Calculated properties

r2SCAN meta-GGA gives CsTlCaF₆ in #74 a hull distance of 62 meV/atom, a cohesive energy (E_coh) of 4.08 eV per atom, a density ρ of 4.30 g/cm^3 and a formation energy E_f calculated with spin–orbit coupling (SOC) of -2.944 eV per atom. DFT-LDA gives BaAu₂HfSe₄ in #23 a harmonic average of the effective mass of holes over crystal directions of 0.473 m0. r2SCAN meta-GGA predicts that Ca₂Cu₅Al₁₂ in #166 has a C_abs/V of a small sphere in water (400–700 nm) of 9.5 μm²/μm³ and a C_abs/V of a small sphere in water (700–1350 nm) of 2.9 μm²/μm³. r2SCAN meta-GGA gives Ce₂TaIr₄Si₃ in #115 a ΔEf of -1.03 eV per atom.